Computed values

Q: What does PBEsol+DMFT give for Mo$_{4}$Ta$_{3}$ in I4/mmm?
A: The electronic heat capacity coefficient γ is 9.065 mJ/(mol K²).

Task: estimate the PBEsol+DMFT result for cobalt disilicide (CoSi2) in I4/mcm.
Answer: electronic heat capacity coefficient γ 2.853 mJ/(mol K²)
As measured, CoSi2 (Fm-3m) has a Sommerfeld coefficient of 3.69 mJ/(mol K²) (low-temperature specific heat).

Q: What does PBEsol+DMFT give for 3R-Nb$_{2}$CS$_{2}$ (uniaxial strain ε = +1.6% along [11$\bar{2}$0])?
A: The electronic heat capacity coefficient γ is 4.200 mJ/(mol K²).

Q: What does PBEsol+DMFT give for Sn$_{3}$NiRu$_{2}$ in Cmmm (with the lattice vectors of Fe$_{2}$NiSn$_{3}$)?
A: The electronic heat capacity coefficient γ is 24.408 mJ/(mol K²).

Q: What does PBEsol+DMFT give for InCo$_{6}$Ni in P4/mmm (with the lattice vectors of NiCo$_{6}$Al)?
A: The electronic heat capacity coefficient γ is 75.176 mJ/(mol K²).

Q: What does PBEsol+DMFT give for FeTiGe in P6$_{3}$/mmc?
A: The electronic heat capacity coefficient γ is 11.064 mJ/(mol K²).

Task: estimate the PBEsol+DMFT result for Cu$_{4}$LiNi$_{7}$ in Pmm2.
Answer: electronic heat capacity coefficient γ 83.15 mJ/(mol K²)

Task: estimate the PBEsol+DMFT result for a (110)-oriented Zn$_{3}$CoTi$_{4}$ surface in P4/mmm (4.3 Å slab).
Answer: electronic heat capacity coefficient γ 84.16 mJ/(mol K²)

Q: What does PBEsol+DMFT give for Ga$_{2}$NiRh$_{3}$ in P$\bar{3}$m1 (-3% uniaxial deformation along [1$\bar{1}$00], cell otherwise fixed)?
A: The electronic heat capacity coefficient γ is 26.136 mJ/(mol K²).

Q: What does PBEsol+DMFT give for Al$_{6}$TiSc in Fm$\bar{3}$m?
A: The electronic heat capacity coefficient γ is 7.136 mJ/(mol K²).

Task: estimate the PBEsol+DMFT result for a (110)-cut slab of GaFeV (thickness ≈ 10 Å, In substituted for the outermost Ga).
Answer: electronic heat capacity coefficient γ 8.001 mJ/(mol K²)

Task: estimate the PBEsol+DMFT result for V$_{2}$TaGe$_{2}$ in P4/mbm.
Answer: electronic heat capacity coefficient γ 14.595 mJ/(mol K²)